Computed values

We ran DFT-r2SCAN on GaIrNi₂ (P4/mmm, #123) and found that its electrons per atom (filled shells, Ga 4p) is 2.4 and its band centre from the Fermi level (filled shells, Ga 4p) is -4.53 eV.

When AlPdYb (Pnma, #62) is calculated with DFT-r2SCAN, the electrons per atom (filled shells, Yb 5d) is 1.8, the band centre from the Fermi level (filled shells, Yb 5d) is -2.96 eV, the electrons per atom (filled shells, Yb 4f) is 13.7, the band centre from the Fermi level (filled shells, Yb 4f) is -0.32 eV, the electrons per atom (filled shells, Pd 4d) is 9.3 and the band centre from the Fermi level (filled shells, Pd 4d) is -3.68 eV.

We ran r²SCAN+rVV10 on Cs₂TeCl₄F₂ (I4/mmm, #139) and found that its electrons per atom (filled shells, Cs 5p) is 6.0, its band centre from the valence band top (filled shells, Cs 5p) is -7.00 eV, its electrons per atom (filled shells, Te 5s) is 1.9, its band centre from the valence band top (filled shells, Te 5s) is -9.63 eV, its electrons per atom (filled shells, Te 5p) is 1.8 and its band centre from the valence band top (filled shells, Te 5p) is -5.36 eV.

We ran DFT-r2SCAN on Rh₃Sr₅ (P6₃/mcm, #193) and found that its electrons per atom (filled shells, Rh 4d) is 9.1 and its band centre from the Fermi level (filled shells, Rh 4d) is -1.39 eV.

We ran DFT-r2SCAN on Ga₂In₃F₉ (R-3c, #167) and found that its electrons per atom (filled shells, In 5s) is 1.8, its band centre from the valence band top (filled shells, In 5s) is -0.98 eV, its electrons per atom (filled shells, In 5p) is 0.4, its band centre from the valence band top (filled shells, In 5p) is -3.47 eV, its electrons per atom (filled shells, Ga 4s) is 0.4 and its band centre from the valence band top (filled shells, Ga 4s) is -7.31 eV.

We ran DFT-r2SCAN on CaAu3Sn3 (P21/m) and found that its electrons per atom (filled shells, Au 5d) is 9.7, its band centre from the Fermi level (filled shells, Au 5d) is -4.88 eV, its electrons per atom (filled shells, Sn 5s) is 1.7, its band centre from the Fermi level (filled shells, Sn 5s) is -6.89 eV, its electrons per atom (filled shells, Sn 5p) is 2.7 and its band centre from the Fermi level (filled shells, Sn 5p) is -3.21 eV.

We ran DFT-r2SCAN on Ga₂V₃Ta (C2/m, #12) and found that its electrons per atom (filled shells, Ga 4p) is 2.5 and its band centre from the Fermi level (filled shells, Ga 4p) is -3.19 eV.

When SnY₅Te₅ (C2/m, #12) is calculated with r²SCAN+rVV10, the electrons per atom (filled shells, Y 4d) is 2.0, the electrons per atom (filled shells, Sn 5s) is 1.4, the band centre from the Fermi level (filled shells, Sn 5s) is -7.63 eV, the electrons per atom (filled shells, Sn 5p) is 3.3, the band centre from the Fermi level (filled shells, Sn 5p) is -1.91 eV and the electrons per atom (filled shells, Te 5s) is 1.7.

We ran DFT-r2SCAN on Ta4ZnSi (I422) and found that its electrons per atom (filled shells, Ta 5d) is 4.1, its band centre from the Fermi level (filled shells, Ta 5d) is -2.26 eV, its electrons per atom (filled shells, Zn 3d) is 9.9, its band centre from the Fermi level (filled shells, Zn 3d) is -7.83 eV, its electrons per atom (filled shells, Si 3p) is 3.1 and its band centre from the Fermi level (filled shells, Si 3p) is -4.16 eV.

When Y₄Sb₃Te (Pm-3m, #221) is calculated with r²SCAN+rVV10, the electrons per atom (filled shells, Y 4d) is 2.0, the band centre from the Fermi level (filled shells, Y 4d) is -3.19 eV, the electrons per atom (filled shells, Sb 5s) is 1.5, the band centre from the Fermi level (filled shells, Sb 5s) is -9.68 eV, the electrons per atom (filled shells, Sb 5p) is 3.9 and the band centre from the Fermi level (filled shells, Sb 5p) is -2.79 eV.

We ran r²SCAN+rVV10 on C₂₂H₂₄Cl₂Cu₂F₂N₄O₁₂ (P-1, #2) and found that its electrons per atom (filled shells, F 2p) is 5.2 and its band centre from the valence band top (filled shells, F 2p) is -6.41 eV.

When galena (PbS) (Fm-3m) is calculated with r²SCAN+rVV10, the electrons per atom (filled shells, Pb 6s) is 1.9, the band centre from the valence band top (filled shells, Pb 6s) is -7.45 eV, the electrons per atom (filled shells, Pb 6p) is 1.5, the electrons per atom (filled shells, S 3p) is 4.7 and the band centre from the valence band top (filled shells, S 3p) is -2.77 eV.

We ran r²SCAN+rVV10 on IrMnSb₆ (C2/m, #12) and found that its electrons per atom (filled shells, Mn 3d) is 5.7, its band centre from the Fermi level (filled shells, Mn 3d) is -3.12 eV, its electrons per atom (filled shells, Ir 5d) is 8.2, its band centre from the Fermi level (filled shells, Ir 5d) is -3.36 eV, its electrons per atom (filled shells, Sb 5s) is 1.7 and its band centre from the Fermi level (filled shells, Sb 5s) is -9.69 eV.

When Ga₅NiY (P4/mmm, #123) is calculated with DFT-r2SCAN, the electrons per atom (filled shells, Y 4d) is 2.5, the band centre from the Fermi level (filled shells, Y 4d) is -3.13 eV, the electrons per atom (filled shells, Ni 3d) is 8.8, the band centre from the Fermi level (filled shells, Ni 3d) is -2.65 eV, the electrons per atom (filled shells, Ga 4s) is 1.1 and the band centre from the Fermi level (filled shells, Ga 4s) is -6.69 eV.

When Cu₂AgNaSe₂ (P-3m1, #164) is calculated with DFT-r2SCAN, the electrons per atom (filled shells, Ag 4d) is 9.9, the band centre from the Fermi level (filled shells, Ag 4d) is -4.56 eV, the electrons per atom (filled shells, Cu 3d) is 9.8, the band centre from the Fermi level (filled shells, Cu 3d) is -2.56 eV, the electrons per atom (filled shells, Se 4p) is 5.0 and the band centre from the Fermi level (filled shells, Se 4p) is -3.85 eV.

When NiCeAs (P-6m2, #187) is calculated with DFT-r2SCAN, the electrons per atom (filled shells, As 4s) is 1.5, the band centre from the Fermi level (filled shells, As 4s) is -11.45 eV, the electrons per atom (filled shells, As 4p) is 3.7 and the band centre from the Fermi level (filled shells, As 4p) is -3.60 eV.

When C₆H₁₂F₆N₂OSi (P2₁, #4) is calculated with r²SCAN+rVV10, the electrons per atom (filled shells, C 2p) is 2.8, the band centre from the valence band top (filled shells, C 2p) is -3.89 eV, the electrons per atom (filled shells, O 2p) is 5.0, the band centre from the valence band top (filled shells, O 2p) is -3.03 eV, the electrons per atom (filled shells, F 2p) is 5.7 and the band centre from the valence band top (filled shells, F 2p) is -3.22 eV.

When Ga₂ZnPtSc₄ (R-3m, #166) is calculated with DFT-r2SCAN, the electrons per atom (filled shells, Ga 4s) is 1.3, the band centre from the Fermi level (filled shells, Ga 4s) is -6.77 eV, the electrons per atom (filled shells, Ga 4p) is 2.8 and the band centre from the Fermi level (filled shells, Ga 4p) is -2.52 eV.

When PdNi₃Y₂Si₄ (P-4m2, #115) is calculated with DFT-r2SCAN, the electrons per atom (filled shells, Si 3p) is 3.0 and the band centre from the Fermi level (filled shells, Si 3p) is -3.67 eV.

We ran r²SCAN+U on SnMnCaO₄ (Imma, #74) and found that its electrons per atom (filled shells, O 2p) is 5.2 and its band centre from the valence band top (filled shells, O 2p) is -3.75 eV.

We ran DFT-r2SCAN on Cu2ZnSiTe2Se2 (C2) and found that its electrons per atom (filled shells, Cu 3d) is 9.8, its band centre from the valence band top (filled shells, Cu 3d) is -2.14 eV, its electrons per atom (filled shells, Zn 3d) is 10, its band centre from the valence band top (filled shells, Zn 3d) is -7.57 eV, its electrons per atom (filled shells, Si 3p) is 2.4 and its electrons per atom (filled shells, Te 5s) is 1.8.

When Al₂Pd₄HfY (P-6m2, #187) is calculated with DFT-r2SCAN, the electrons per atom (filled shells, Al 3p) is 2.2 and the band centre from the Fermi level (filled shells, Al 3p) is -3.02 eV.

We ran DFT-r2SCAN on Sc6Sb2AsSe3 (C2/m) and found that its electrons per atom (filled shells, Sc 3d) is 1.9, its band centre from the Fermi level (filled shells, Sc 3d) is -3.04 eV, its electrons per atom (filled shells, Sb 5s) is 1.6, its band centre from the Fermi level (filled shells, Sb 5s) is -10.04 eV, its electrons per atom (filled shells, Sb 5p) is 4.0 and its band centre from the Fermi level (filled shells, Sb 5p) is -3.05 eV.

We ran r²SCAN+rVV10 on Rb3CeY2S6 (C2/m) and found that its electrons per atom (filled shells, Rb 4p) is 6.0, its band centre from the valence band top (filled shells, Rb 4p) is -11.95 eV, its electrons per atom (filled shells, Ce 5d) is 1.7, its electrons per atom (filled shells, Ce 4f) is 1.2, its band centre from the valence band top (filled shells, Ce 4f) is -0.30 eV and its electrons per atom (filled shells, Y 4d) is 1.7.

When Pt₂PdZr (P4/mmm, #123) is calculated with DFT-r2SCAN, the electrons per atom (filled shells, Zr 4d) is 2.8, the band centre from the Fermi level (filled shells, Zr 4d) is -4.44 eV, the electrons per atom (filled shells, Pd 4d) is 9.2, the band centre from the Fermi level (filled shells, Pd 4d) is -4.18 eV, the electrons per atom (filled shells, Pt 5d) is 9.0 and the band centre from the Fermi level (filled shells, Pt 5d) is -4.40 eV.

We ran DFT-r2SCAN on Ir₈Nb (I4/mmm, #139) and found that its electrons per atom (filled shells, Nb 4d) is 4.1, its band centre from the Fermi level (filled shells, Nb 4d) is -3.53 eV, its electrons per atom (filled shells, Ir 5d) is 7.8 and its band centre from the Fermi level (filled shells, Ir 5d) is -3.62 eV.

We ran DFT-r2SCAN on Ta6CrMn5 (Cmmm) and found that its electrons per atom (filled shells, Ta 5d) is 4.0, its band centre from the Fermi level (filled shells, Ta 5d) is -2.56 eV, its electrons per atom (filled shells, Cr 3d) is 5.3, its band centre from the Fermi level (filled shells, Cr 3d) is -1.44 eV, its electrons per atom (filled shells, Mn 3d) is 6.0 and its band centre from the Fermi level (filled shells, Mn 3d) is -1.70 eV.

We ran r²SCAN+rVV10 on ZrGeSe₃S (Cmc2₁, #36) and found that its electrons per atom (filled shells, S 3p) is 4.3 and its band centre from the valence band top (filled shells, S 3p) is -3.95 eV.

We ran DFT-r2SCAN on Y4ScSe5 (I4/m) and found that its electrons per atom (filled shells, Y 4d) is 2.2, its electrons per atom (filled shells, Sc 3d) is 1.9, its band centre from the Fermi level (filled shells, Sc 3d) is -2.93 eV, its electrons per atom (filled shells, Se 4p) is 4.6 and its band centre from the Fermi level (filled shells, Se 4p) is -5.30 eV.

When Y₅As₄S (I4/m, #87) is calculated with DFT-r2SCAN, the electrons per atom (filled shells, Y 4d) is 2.0, the electrons per atom (filled shells, As 4s) is 1.5, the band centre from the Fermi level (filled shells, As 4s) is -11.10 eV, the electrons per atom (filled shells, As 4p) is 4.0, the band centre from the Fermi level (filled shells, As 4p) is -3.00 eV and the electrons per atom (filled shells, S 3p) is 4.7.

We ran DFT-r2SCAN on Rh₂Y₇Se₂ (Imm2, #44) and found that its electrons per atom (filled shells, Y 4d) is 2.0, its band centre from the Fermi level (filled shells, Y 4d) is -1.89 eV, its electrons per atom (filled shells, Rh 4d) is 8.4, its band centre from the Fermi level (filled shells, Rh 4d) is -2.61 eV, its electrons per atom (filled shells, Se 4p) is 4.7 and its band centre from the Fermi level (filled shells, Se 4p) is -4.58 eV.

When AlCuIrNb (F-43m, #216) is calculated with DFT-r2SCAN, the electrons per atom (filled shells, Al 3p) is 2.5 and the band centre from the valence band top (filled shells, Al 3p) is -3.77 eV.